Computed values

Compound, Symmetry, Theory, Volume [Å³ per atom]
Mn₂FeCoP₂, "Pmc2₁, no. 26", r2SCAN, 11.7